Simulation summary

DFT (r2SCAN) gives O9Si3SrTi (P-6c2, no. 188) (remark: signs depend on the cell's orientation) a piezoelectric constant e22 of -0.07 C m⁻².
DFT (r2SCAN) predicts that BaSi6 (Cmcm) has an electrical resistivity at 300 K of 31 μΩ-cm.